{"compound": "K2RuClBr5", "space_group": "I4mm", "method": "HSE06 hybrid DFT", "unit cell volume (Z = 2) [Å³]": 566.2}
{"compound": "Mo₂Pd₃Pt", "space_group": "Pmm2", "method": "r2SCAN meta-GGA", "volume of the unit cell (Z = 1) [Å³]": 89.28}
{"compound": "AlRuVO₅", "space_group": "P2/c", "method": "r2SCAN+U", "unit cell volume [Å³]": 307.5, "number of atoms in the cell": 32}
{"compound": "CaTiInSi₂", "space_group": "Cmc2₁", "method": "r2SCAN meta-GGA", "conventional cell volume (Z = 4) [Å³]": 413.4, "volume per atom [Å³]": 20.67}
{"compound": "cubic lead hafnate", "space_group": "Pm3̄m", "method": "r2SCAN+rVV10", "unit cell volume (Z = 1) [Å³]": 69.95, "volume per atom [Å³]": 13.99}
{"compound": "Mg₄Cd₃Se₅Te₂", "space_group": "R3m", "method": "SevenNet-l3i5 (machine-learned potential)", "unit-cell volume (hexagonal axes, Z = 3) [Å³]": 993.7}
{"compound": "Ga2AlAs3", "space_group": "C2221", "method": "GGA-PBE", "unit cell volume (Z = 4) [Å³]": 568.4, "volume per atom [Å³]": 23.68}
{"compound": "Pr3CBr5", "space_group": "P-1", "method": "r2SCAN+rVV10", "cell volume V (18 atoms) [Å³]": 555.3}
{"compound": "NaBr₂Cl", "space_group": "Pnma", "method": "r2SCAN+rVV10", "unit cell volume [Å³]": 453.4, "number of atoms in the cell": 16, "volume per atom [Å³]": 28.34}
{"compound": "CsAgMgTe₂", "space_group": "I4̄m2", "method": "r2SCAN meta-GGA", "volume of the conventional unit cell (Z = 2) [Å³]": 339.7}
{"compound": "CsLaHgS3", "space_group": "Cmcm", "method": "r2SCAN+rVV10", "conventional cell volume (Z = 4) [Å³]": 725.5, "volume per atom [Å³]": 30.23}
{"compound": "Sc₂Zr₇In", "space_group": "P2₁/m", "method": "r2SCAN meta-GGA", "cell volume V (20 atoms) [Å³]": 466.0}
{"compound": "rock salt zinc(II) oxide", "method": "PET-MAD-S 1.6+D3(BJ) (machine-learned potential)", "conventional cell volume [Å³]": 76.54, "number of formula units Z": 4}
{"compound": "erbium niobate (ErNbO₄)", "space_group": "I4̄m2", "method": "GGA-PBEsol", "unit-cell volume (Z = 2) [Å³]": 172.6}
{"compound": "cadmium orthosilicate (Cd₂SiO₄)", "space_group": "I4̄2d", "method": "CAM-B3LYP+SOC", "cell volume V [Å³]": 388.6, "number of atoms in the cell": 28, "volume per atom [Å³]": 13.88}
{"compound": "Hg2Zn3Se3STe", "space_group": "Pm", "method": "PET-OMAD-S (machine-learned potential)", "unit-cell volume (20 atoms) [Å³]": 505.7, "volume per atom [Å³]": 25.29}
{"compound": "Na₂In₂OSe₃", "space_group": "C2", "method": "r2SCAN+D4", "unit cell volume (Z = 2) [Å³]": 403.3}
{"compound": "InGa₂Al₃Sb₆", "space_group": "C2", "method": "PET-OMAD-S+D3(BJ) (machine-learned potential)", "conventional cell volume (Z = 2) [Å³]": 689.6}
{"compound": "La₂NiSiO₆", "space_group": "P4/mmm", "method": "GGA-PBE", "unit cell volume (10 atoms) [Å³]": 111.9}
{"compound": "SnPbSi2O8", "space_group": "Cmmm", "method": "r2SCAN meta-GGA", "volume of the conventional unit cell [Å³]": 247.2, "number of formula units Z": 2}
{"compound": "Bi4Se2S", "space_group": "R-3m", "method": "GFN1-xTB (tight binding)", "unit cell volume (hexagonal axes) [Å³]": 557.1, "number of atoms in the cell": 21, "volume per atom [Å³]": 26.53}
{"compound": "BeCd₂Hg₂S₅", "space_group": "P1", "method": "HSE06 hybrid DFT", "cell volume (10 atoms) [Å³]": 228.9}
{"compound": "SrYCoO₄", "space_group": "I4mm", "method": "GGA-PBEsol", "unit-cell volume [Å³]": 162.2, "number of formula units Z": 2}
{"compound": "Ac₂NiCoO₆", "space_group": "C2/m", "method": "r2SCAN+U", "volume of the unit cell (Z = 2) [Å³]": 239.4}
{"compound": "Rb₂MgFeH₆", "space_group": "P3̄m1", "method": "SG4", "unit cell volume (10 atoms) [Å³]": 147.5}
{"compound": "La3Mg7Ga4", "space_group": "C2/m", "method": "r2SCAN meta-GGA", "volume of the unit cell [Å³]": 668.9, "number of atoms in the cell": 28}
{"compound": "Y2CoZnC", "space_group": "P4/mmm", "method": "r2SCAN meta-GGA", "conventional cell volume [Å³]": 90.25, "number of atoms in the cell": 5}
{"compound": "ZrFeSb", "space_group": "P6₃mc", "method": "SCAN+rVV10", "remark": "doubtful", "cell volume (Z = 2) [Å³]": 109.9}
{"compound": "Ca₃Ru₆Ga₂Ge₄", "space_group": "I4/mmm", "method": "r2SCAN meta-GGA", "conventional cell volume [Å³]": 543.9, "number of formula units Z": 2, "volume per atom [Å³]": 18.13}
{"compound": "LuInO₃", "space_group": "R3̄", "method": "GGA-PBEsol", "unit cell volume (hexagonal axes, 30 atoms) [Å³]": 393.0}
{"compound": "ZrPtCuIn", "space_group": "F4̄3m", "method": "r2SCAN meta-GGA", "volume of the conventional unit cell [Å³]": 275.7, "number of formula units Z": 4}
{"compound": "LaYSc2O6", "space_group": "R32", "method": "MACE-MPA-0 (machine-learned potential)", "unit cell volume (hexagonal axes) [Å³]": 394.2, "number of formula units Z": 3}